Computed values

When iron tetraboride (space group P63/mmc) is calculated with r2SCAN + SOC, the magnetocrystalline anisotropy K is -2.06 MJ/m³, the magnetocrystalline energy is -0.46 meV per magnetic atom and the μ₀M_spin is 0.36 T. We ran r2SCAN+rVV10 on Cmcm YGe(111) on I4/m Nb5Se4(110) and found that its W_sep is 1.33 J/m2, its shortest interfacial contact distance is 2.79 Å and its ΔΦ (film relative to the substrate) is -0.01 eV. When KHg2NbMo2Te2Se4 (space group Cm) is calculated with r²SCAN, the mass density is 7.16 g/cc, the decomposition energy ΔEd (compound minus competing phases) is 45 meV atom⁻¹ and the cohesive energy (E_coh) is 3.51 eV atom⁻¹. We ran PET-OMAD-S (machine-learned potential) on Zn8Ag (space group I4/mmm) and found that its incompressibility is 106 GPa. We ran r²SCAN on Pt7InSn2Bi2 (space group I4/mmm) and found that its formation energy per atom is -0.35 eV atom⁻¹. We ran r2SCAN with HSE06 band edges on N_i in anti-bixbyite trimagnesium dinitride (remark: further charges may be stable) and found that its number of singly occupied orbitals in the +1 charge state is 2, its number of singly occupied orbitals in the 0 charge state is 1 and its number of singly occupied orbitals in the -1 charge state is 0.00. We ran r²SCAN on Sr2YPd4Sb3 (space group P-4m2) and found that its mean imaginary part of the interband dielectric function from 800 to 2500 nm is 21. When Ni8GaB2 (space group C2/m) is calculated with r²SCAN, the incompressibility is 222 GPa. We ran r2SCAN + SOC on electrons in Pb3SnTe4 (space group P4/mmm) (remark: The undoped crystal's own electrons and holes change the coefficient by 10 μV/K or more up to 10¹⁹ per cm³ at 300 K, up to 10¹⁹ at 600 K and up to 10²⁰ at 900 K, and the second set's often at heavier doping and lower temperature too. Those values hang on the gap, and on giving electrons and holes the same relaxation time. r2SCAN usually makes a gap too narrow. HSE06 gives these bands a gap of 0.06 eV) and found that its Seebeck coefficient S at room temperature and doping concentration 1e+19 cm⁻³ is -96 μV/K and its Seebeck coefficient S at room temperature and doping concentration 1e+20 cm⁻³ is -52 μV/K. We ran r2SCAN+rVV10 on LuGa3O6 (space group Pna21) and found that its net magnetic moment μ is 0.00 μ_B/atom. We ran r²SCAN on HfTa(PO4)3 (space group R3c) and found that its principal component of the electric field gradient at the hafnium site is 7.84 ×10²¹ V/m², its η of the EFG at Hf is 0.00, its magnitude of the Hf quadrupole coupling constant is 639 MHz, its highest NQR transition frequency for Hf is 137 MHz, its principal component of the electric field gradient at the tantalum site is 0.30 ×10²¹ V/m² and its η of the EFG at Ta is 0.00. When chromium(III) borate (space group R-3c) is calculated with r2SCAN+U, the magnetic Curie temperature is 6.9 K, the molecular-field ordering temperature is 9.8 K, the θCW is 9.8 K, the energy span of the magnon dispersion is 3.8 meV, the Dsw is 8.2 meV Å² and the exchange constant A is 0.23 pJ/m.